First-principles data

Q: What does DFT-r2SCAN give for AlCOSc in P6<sub>3</sub>mc?
A: The thermal-expansion term (dE_g/dT)_TE at 300 K is 0.00 meV/K, the lattice expansion contribution to the zero-point renormalization of the band gap is -1 meV and the thermal expansion contribution to the band gap renormalization at 300 K (including zero-point expansion) is -1 meV.

Task: estimate the DFT-r2SCAN result for AgCd2GaSe2S2 in Cm.
Answer: dE_g/dT at 300 K -0.23 meV/K, zero-point renormalisation (ZPR) of E<sub>g</sub> -71 meV, band-gap renormalisation ΔE<sub>g</sub> at T = 300 K -112 meV, thermal shift of the energy gap on going from 0 to 300 K -41 meV and average electronic dielectric constant 6.90

Q: What does DFT-r2SCAN give for AlInN<sub>2</sub> in Pmc2<sub>1</sub>?
A: The dE_g/dT at 300 K is -0.34 meV/K, the zero-point renormalisation (ZPR) of E<sub>g</sub> is -227 meV, the band-gap renormalisation ΔE<sub>g</sub> at T = 300 K is -280 meV, the thermal shift of the energy gap on going from 0 to 300 K is -53 meV and the average electronic dielectric constant is 5.50.

Q: What does DFT-r2SCAN give for tin disulfide (SnS<sub>2</sub>) in Fd-3m?
A: The explicit (electron-phonon) part of the temperature derivative of the energy gap at 300 K is -0.58 meV/K, the electron-phonon zero-point renormalization of the band gap (fixed lattice) is -136 meV and the vibrational correction to the static bandgap at 300 K without lattice expansion is -245 meV.